[hybrid DFT (HSE06)] Pb2GeSe4 (P21/m, no. 11): unit cell volume = 402.5 Å³, number of formula units Z = 2
[DFT-LDA] SnCN2H5I3 (Amm2): cell volume V = 467.1 Å³, number of formula units Z = 2
[r2SCAN+rVV10] CsRbBeCl4 (P21/m): unit cell volume (14 atoms) = 398.6 Å³
[optB86b-vdW] ZrSe2S (P21/m, no. 11): unit cell volume (8 atoms) = 180.0 Å³, volume per atom = 22.50 Å³
[DFT (PBEsol)] SrAl2Po4 (I422, no. 97): conventional cell volume = 482.1 Å³, number of formula units Z = 2
[MACE-MPA-0 (machine-learned potential)] CaY3Bi4 (P2/c, no. 13): volume of the unit cell (Z = 2) = 521.8 Å³, volume per atom = 32.61 Å³
[DFT (PBE)] Ca2ZrSnO6 (I4/m, no. 87): unit cell volume = 264.1 Å³, number of atoms in the cell = 20
[PET-OMAD-S (machine-learned potential)] Mg4ZnCd3In4 (P-43m, no. 215): cell volume V = 286.2 Å³, number of formula units Z = 1